DFT results

| crystal | space group | system | theory | zero phonon line (hole capture at charge -1) [eV] | relaxation energy (hole capture at charge -1) [eV] | mean phonon energy (hole capture at charge -1) [meV] | lower bound on the Huang Rhys factor (hole capture at charge -1) | classical barrier to nonradiative capture (hole capture at charge -1) [eV] | emission peak if radiative (hole capture at charge -1) [eV] |
|---|---|---|---|---|---|---|---|---|---|
| PtS2 | R-3m | N replacing S (N_{S}) | r²SCAN+rVV10 with HSE06 band edges | 1.56 | 0.28 | 51 | 5.4 | 1.48 | 1.28 |